Calculated properties

compound	space group	case	functional	remark	result	lab value
ZrGeTe4	Cmc21, #36	-	r2SCAN+rVV10 and r2SCAN	signs depend on the cell's orientation	piezoelectric constant e15 0.11 C m⁻²; piezoelectric constant e24 0.24 C m⁻²; piezoelectric constant e31 -0.09 C m⁻²; piezoelectric constant e32 0.22 C m⁻²; piezoelectric constant e33 0.23 C m⁻²	-
Cu3NiSr2As4	P-4m2, #115	-	r²SCAN	-	minimum Cu–As interatomic distance 2.47 Å; minimum Ni–As interatomic distance 2.48 Å; minimum Sr–Ni interatomic distance 3.24 Å	-
AuIrMg5	P4/mmm, #123	-	r²SCAN	-	mean atomic volume 19.1 Å³/atom	-
Ag2GeTeS2	Imm2	S on Te's site, in the growth that favours it most	r2SCAN+rVV10 with HSE06 band edges	-	defect formation energy ΔHD,q (q = 0, EF = EV) 0.20 eV; defect formation energy ΔHD,q (q = -1, EF = EV) 1.62 eV	-
Fr6Po2O	P-3m1, #164	-	r2SCAN+rVV10	-	Fr-site Vzz 24.7 ×10²¹ V/m²; quadrupole asymmetry parameter for francium 0.95; Po-site Vzz -0.90 ×10²¹ V/m²; quadrupole asymmetry parameter for polonium 0.00; O-site Vzz 1.24 ×10²¹ V/m²; quadrupole asymmetry parameter for oxygen 0.00	-
As2SeS2	R-3m, #166	-	HSE06 + SOC	-	Sa (undoped, 600 K) -439 μV K⁻¹; Sa (undoped, 900 K) -262 μV K⁻¹; c-axis Seebeck coefficient αc (undoped, T = 600 K) 866 μV K⁻¹; c-axis Seebeck coefficient αc (undoped, T = 900 K) 426 μV K⁻¹	-
AuAsTe	Pca21, #29	-	r2SCAN + SOC	The undoped crystal's own electrons and holes change the coefficient by 10 μV/K or more up to 10¹⁸ per cm³ at 600 K and up to 10¹⁹ at 900 K, and the second set's often at heavier doping and lower temperature too. Those values, of which some even have their sign reversed, hang on the gap, and on giving electrons and holes the same relaxation time. r2SCAN usually makes a gap too narrow. HSE06 gives these bands a gap of 0.72 eV	undoped Seebeck coefficient at 300 K -158 μV K⁻¹; undoped Seebeck coefficient at 600 K -88 μV K⁻¹; undoped Seebeck coefficient at 900 K -58 μV K⁻¹	-
BaIrGe	P4/nmm	-	r²SCAN	-	mean atomic volume 29.5 Å³/atom	-
VInO4	Cmcm, #63	Cl atom occupying an O lattice site, crystallographic site 8f, atomic coordinates (0, 0.25, 0.05)	r2SCAN with HSE06 band edges	further charges may be stable	N_unpaired (q = +1) 0.00; N_unpaired (q = 0) 1	-
RuLuNaH6	F-43m, #216	-	r²SCAN	-	minimum Ru–H interatomic distance 1.69 Å; minimum Lu–H interatomic distance 2.43 Å; minimum Na–H interatomic distance 2.43 Å	-
PdAgF4	P21/c, #14	-	r²SCAN	-	stiffness coefficient c46 -7.8 GPa	-
PbAg2SbCl8	P2/m, #10	-	r2SCAN+rVV10	-	mean atomic volume 26.5 Å³/atom	-
NbHf2Te2	I4/mmm, #139	-	r2SCAN+rVV10	-	R(450 nm) 41 %; R(550 nm) 41 %; R(633 nm) 39 %; R(650 nm) 39 %	-
TiHfGe	P4/nbm, #125	2/2 superlattice	r2SCAN-L	-	calculated energy band gap 0.00 eV	-
CuO	Pca21, #29	lattice parameters set to SnO values	r2SCAN+rVV10	-	electronic density of states near the Fermi level (within about 0.4 eV) 0.380 states/eV per atom; DOS spin polarization near EF -46.57 %; highest Γ-point phonon frequency of the simulation cell 637.2 1/cm; largest local magnetic moment (spin contribution) 0.540 μ_B	unstrained CuO (C2/c): ordered moment 0.65 μB (for Cu)
VTiO4	Cm, #8	-	r2SCAN+U and HSE06	-	εs 26.4	-
GaSeCl	P21/m, #11	-	r2SCAN+D3(BJ)-ATM+SOC	-	mean atomic volume 26.3 Å³/atom	-
Zn5MnO10B2	Pmc21, #26	-	r2SCAN+U	-	minimum B–O interatomic distance 1.35 Å; minimum Zn–O interatomic distance 1.87 Å; minimum Mn–O interatomic distance 1.95 Å	-
MgZr2Ti	P4/mmm	-	r²SCAN	-	ΔEf 0.00 eV per atom	-
Rh6CoCr5	Immm, #71	-	r²SCAN	-	free-carrier plasma frequency 3.43 eV; vF,rms 2.67 ×10⁵ m/s; ρλ 12.3 ×10⁻¹⁶ Ω m²; lowest free-carrier plasma energy 3.10 eV; largest intraband plasma frequency 3.91 eV; electrical resistivity times electron mean free path (ρ·λ) for transport along the best axis 9.58 ×10⁻¹⁶ Ω m²	-
TlCuAsO4	C2/c	-	r²SCAN	-	stiffness coefficient c46 1.5 GPa	-
Tl2SiS3	P-1	-	r2SCAN+rVV10	without LO-TO splitting	ω_max(Γ) 565 1/cm	-
CuLaBaSe3	Cmcm, #63	-	r2SCAN + SOC	-	intrinsic carrier concentration at 900 K 2.1e+16 cm⁻³	-
BeB2O4	Pna21, #33	-	r²SCAN	-	calculated smallest valence-to-conduction band separation at the same k-point 9.20 eV	-
NiCoMg2As2	Ibam, #72	-	r²SCAN	-	occupation n_3d per Co atom 8.0; cobalt 3d band centre (filled states only, Fermi level at zero) -2.07 eV; occupation n_3d per Ni atom 9.0; nickel 3d band centre (filled states only, Fermi level at zero) -2.18 eV; occupation n_4s per As atom 1.7; arsenic 4s band centre (filled states only, Fermi level at zero) -12.09 eV	-
Cs2TcOF5	I4mm	-	r2SCAN shifted to the HSE06 gap	-	no(589 nm) 1.63; refractive index nc at 589 nm 1.70	-
Mo0.25W0.75Se2/MoSSe vdW heterojunction	-	-	r2SCAN+rVV10 with HSE06 band edges	this method failed a lab check: barrier for holes	valence band step from Mo0.25W0.75Se2 to MoSSe -0.254 eV	-
Al4NiTi	F222, #22	-	r²SCAN	-	electronic density of states near the Fermi level (within about 0.4 eV) 0.694 states/eV per atom	-
MnRbFrF6	F-43m, #216	(110) slab, 6.3 Å thin film	r²SCAN	-	largest local magnetic moment (spin contribution) 2.565 μ_B	-
GaLi2Rh	P21/m, #11	-	PBEsol	-	electronic density of states near the Fermi level (within about 0.4 eV) 0.378 states/eV per atom	-
Li2NbCl6	Pnnm	-	r²SCAN	-	ΔE_hull 22 meV atom⁻¹; crystal binding energy relative to isolated atoms 3.69 eV per atom; ρ_calc 2.64 g/cm³	-
Rb2GeOSe2	C2/m, #12	-	r2SCAN + SOC	-	valence-band spin splitting 0.00 meV; spin-splitting parameter α of the valence band 0.00 eV Å; magnitude of the conduction-band spin splitting 0.00 meV; conduction-band spin-splitting coefficient α 0.00 eV Å	-